Calculated properties

Task: estimate the G0W0 from r²SCAN result for AlY3N2 (space group P6_3/mmc, hexagonal).
Answer: G0W0 electron lifetime at 2 eV 4.9 fs, G0W0 electron inelastic mean free path at 2 eV 2.2 nm and G0W0 electron inelastic mean free path at 5 eV 0.6 nm

Task: estimate the G0W0 from r²SCAN result for InPdMg2 (space group F-43m, cubic).
Answer: G0W0 electron lifetime at 2 eV 17.6 fs, G0W0 electron inelastic mean free path at 2 eV 17.0 nm, G0W0 electron inelastic mean free path at 5 eV 3.12 nm, G0W0 hole lifetime at 2 eV 11.6 fs and hot-hole inelastic mean free path λ_h at 2 eV from one-shot GW 7.6 nm

Q: What does G0W0 from r²SCAN give for Al2AuPd (space group Fm-3m, cubic)?
A: The G0W0 electron lifetime at 2 eV is 23.4 fs, the G0W0 electron inelastic mean free path at 2 eV is 21.5 nm, the G0W0 electron inelastic mean free path at 5 eV is 4.0 nm, the G0W0 hole lifetime at 2 eV is 11.9 fs and the hot-hole inelastic mean free path λ_h at 2 eV from one-shot GW is 7.4 nm.

Q: What does G0W0 from r²SCAN give for TaSrN2 (space group R-3m, rhombohedral) (start: r²SCAN)?
A: The G0W0 electron lifetime at 2 eV is 3.7 fs, the G0W0 electron inelastic mean free path at 2 eV is 1.6 nm, the G0W0 hole lifetime at 2 eV is 8.3 fs, the hot-hole inelastic mean free path λ_h at 2 eV from one-shot GW is 3.4 nm and the G0W0 electron inelastic mean free path at 5 eV is 1.1 nm.